Crystal; Space group; Functional; Relative energy of the lowest competing CSP structure (this crystal = 0) [meV per atom]
Cr2HoO5; P2_1/c; a search for other structures (r²SCAN+U, from learned potentials' guesses); 23
Pt4Zr3Th; Pmm2; a search for other structures (r²SCAN, from learned potentials' guesses); -15